Computed values

Compound & Space group & Method & Result \\
\hline
Mn$_3$Bi & Cmcm, orthorhombic & r²SCAN & unit cell volume 308.8 Å³; number of atoms in the cell 16 \\
MgNi2ZnSb2 & I-42d & r²SCAN & unit cell volume 423.6 Å³; number of atoms in the cell 24 \\
SnV$_2$CGe$_2$ & I$\bar{4}$m2, tetragonal & GGA-PBEsol & unit cell volume (Z = 2) 209.1 Å³ \\
MnSiO$_3$ & R$\bar{3}$, rhombohedral & HISS & unit cell volume (hexagonal axes, Z = 6) 280.7 Å³ \\
Sc2InGaO6 & P-3m1 & SG4 & unit cell volume 121.9 Å³; number of formula units Z 1; volume per atom 12.19 Å³ \\
ZrTi$_2$CuO & I4/mcm, tetragonal & SevenNet-l3i5 (machine-learned potential) & unit cell volume 287.4 Å³; number of atoms in the cell 20 \\
Ag2GeSeTe2 & Cmc21 & GGA-PBEsol & unit cell volume 678.9 Å³; number of formula units Z 4 \\
BaSrCa$_2$Zn$_4$Ge$_4$ & C2/m, monoclinic & PET-MAD-S 1.6 (machine-learned potential) & unit cell volume (24 atoms) 569.7 Å³ \\